r2SCAN with HSE06 band edges predicts that an oxygen-site vacancy in tetragonal Pr₂O₂Te (praseodymium oxytelluride) [#139] (remark: further charges may be stable) has an emission FWHM at room temperature for electron capture in charge state +2 of 0.48 eV.

r2SCAN meta-GGA predicts that the (110) surface of TiSnS3Se [Imm2] (5.0 Å film) has a mean nearest-neighbour distance of 2.367 Å, a film thickness t from the outermost nuclear positions of 3.900 Å and a separation of the closest pair of atoms of 2.250 Å.

rev-vdW-DF2 predicts that tetragonal H₈N₂IBr [#99] has a K0 of 13 GPa.

r2SCAN+U gives double perovskite Sr₂CoNbO₆ [#225] (at a temperature of 600 K) an isochoric heat capacity per unit volume of 3.28 MJ/(m³ K).

r2SCAN meta-GGA gives triclinic RhNb₃S₆ [#2] an optical absorption per unit volume of a small spherical particle in water between 400 and 700 nm of 16 μm²/μm³ and an optical absorption per unit volume of a small spherical particle in water between 700 and 1350 nm of 6.5 μm²/μm³.

HSE06 hybrid DFT gives monoclinic YAu₂(SO₄)₄ [#12] a computed Eg (direct) of 2.08 eV and a computed energy gap including spin-orbit interaction of 1.94 eV.

r2SCAN meta-GGA predicts that hexagonal NbRuSi [#187] (+1% (101̄0) biaxial strain) has a c-axis length of 2.942 Å, a density of 8.222 g cm⁻³, a mean nearest-neighbour distance of 2.542 Å, a smallest first-neighbour distance of ruthenium of 2.409 Å, a d_max from Ru to its first coordination shell of 2.429 Å and a (101̄0) out-of-plane strain of -0.796 %.

r2SCAN+rVV10 predicts that BaSr2Sb2 [P-3m1] (at 300 K) has a 100 × F_cubic/F_harmonic at classical thermal displacements of 20, a percentage contribution of four-phonon processes to the scattering of heat-carrying phonons of 7 and a percentage of lattice thermal conductivity from wave-like tunnelling of 5.

r2SCAN+U gives orthorhombic NiFeF₄ [#30] a volume per atom of 11.6 A^3/atom.

B3LYP gives tetragonal LiSrN [#131] an ε(0) of 11.6.

HISS+SOC gives L12 Pt₃In a density of states within about 0.2 eV of the Fermi energy of 0.514 states/eV per atom and a mean magnitude of the group velocity on the Fermi surface of 4.463 10⁵ m/s.

r2SCAN+rVV10 gives monoclinic TiW₂O₈ [#15] a density of 7.03 g cm⁻³, a decomposition energy (negative if stable) of 102 meV atom⁻¹ and an atomization energy per atom of 6.56 eV per atom.